Computed values

With r²SCAN, we obtain for monoclinic N5 P1 Sr9 in Cm an electron band mass of 0.28 m₀.
With r²SCAN, we obtain for monoclinic Er1 K3 O6 Tb2 in C2/m an electron band mass of 0.67 m₀.
With r²SCAN, we obtain for monoclinic Ca1 Cd2 Mg1 Se4 in P2/m an electron band mass of 0.24 m₀.
With r²SCAN+rVV10, we obtain for cubic Br9 In7 in Pa-3 an electron band mass of 0.84 m₀.
Calculations on trigonal Cd2 Mg1 O3 in P-3m1 with HSE06 with spin-orbit coupling where it matters, over all directions yield an electron band mass of 0.23 m₀.
Calculations on trigonal Ac1 Np1 O6 Ti1 in P312 with r²SCAN yield an electron band mass of 5.60 m₀.
With HSE06, we obtain for rhombohedral Be3 Hg2 S5 in R3m an electron band mass of 0.25 m₀.
Calculations on chalcopyrite CdSiAs2 in I-42d with r²SCAN yield an electron band mass of 0.09 m₀.
With r²SCAN+rVV10, we obtain for triclinic C4H5BrClN3 in P-1 an electron band mass of 3.69 m₀.
Calculations on C9H6Cd2Cl3N7 in P21 with r²SCAN+rVV10 yield an electron band mass of 5.10 m₀.
With r²SCAN, we obtain for Ba2CmTaO6 in R-3 an electron band mass of 0.99 m₀.
Calculations on monoclinic Mg1 O8 Pb1 S2 in C2/m with r²SCAN yield an electron band mass of 1.50 m₀.